DFT results

Within PBEsol, PdPtZn2 [P4/mmm] is found to have a cell volume of 55.28 Å³, a number of formula units Z of 1 and a volume per atom of 13.82 Å³. Within r2SCAN, Ca3USc2P6 [#12] is found to have a cell volume of 528.2 Å³ and a number of atoms in the cell of 24. Within PBE, In3Ga2N2As3 [R3m] is found to have a cell volume (hexagonal axes, Z = 3) of 652.3 Å³. Within PET-OMat-S (machine-learned potential), Ti2Nb2C3 [#139] is found to have a cell volume (Z = 2) of 173.4 Å³. LaZn2Pt3 [Cmmm] was studied in PBEsol, where its cell volume (Z = 2) equals 212.6 Å³. C54 TiSi2 [Fddd] was studied in PBEsol, where its cell volume (Z = 8) equals 331.1 Å³. La4AlSbS2 [#10] was studied in PBEsol, where its cell volume equals 226.7 Å³ and its number of atoms in the cell equals 8. Co3Al2Ge2 [#71] was studied in HSE06, where its cell volume (Z = 2) equals 174.8 Å³ and its volume per atom equals 12.49 Å³. Within r2SCAN, Mg2Cd2SeTe3 [Pmmm] is found to have a cell volume of 208.4 Å³ and a number of formula units Z of 1. NH4BF4 [#216] was studied in r2SCAN+rVV10, where its cell volume equals 467.6 Å³ and its number of formula units Z equals 4. Within r2SCAN, Mn8Os2SiGe [C2/m] is found to have a cell volume of 327.8 Å³ and a number of formula units Z of 2. Within r2SCAN+rVV10, Ba3SnS4 [#160] is found to have a cell volume (hexagonal axes, 24 atoms) of 752.6 Å³. BiSbTe2 [#156] was studied in SevenNet-l3i5+D3(BJ) (machine-learned potential), where its cell volume equals 390.1 Å³ and its number of formula units Z equals 3. Ni5Al3 [#229] was studied in MACE-MPA-0 (machine-learned potential), where its cell volume equals 185.7 Å³ and its number of formula units Z equals 2. Within PBE, LiCu [#123] is found to have a cell volume (Z = 1) of 26.03 Å³. K4Ca2Cd2Bi3Sb [#42] was studied in PET-MAD-S 1.6 (machine-learned potential), where its cell volume equals 1730 Å³ and its number of atoms in the cell equals 48. RbLiI2Br6 [#1] was studied in r2SCAN+rVV10, where its cell volume equals 352.5 Å³, its number of atoms in the cell equals 10 and its volume per atom equals 35.25 Å³. LiFeSiO4 [#62] was studied in PBE+U, where its cell volume equals 286.2 Å³ and its number of formula units Z equals 4. LaAuAl6 [#123] was studied in PET-OMAD-S (machine-learned potential), where its cell volume equals 157.4 Å³ and its number of atoms in the cell equals 8. Within SevenNet-l3i5 (machine-learned potential), TlSbF4 [#5] (remark: doubtful: it relaxed to a cell whose proportions differ from the given one's by over 8%) is found to have a cell volume of 264.0 Å³, a number of formula units Z of 2 and a volume per atom of 22.00 Å³. In2NiAu3Sn3 [P3m1] was studied in r2SCAN, where its cell volume (Z = 1) equals 203.9 Å³. ordered MgTe0.25Se0.75 [#221] was studied in PBEsol, where its cell volume (8 atoms) equals 173.6 Å³. Within r2SCAN+rVV10, PbHgTe2 [Pnma] is found to have a cell volume (16 atoms) of 546.4 Å³. Rh3Ni [#69] was studied in r2SCAN, where its cell volume equals 209.1 Å³ and its number of atoms in the cell equals 16.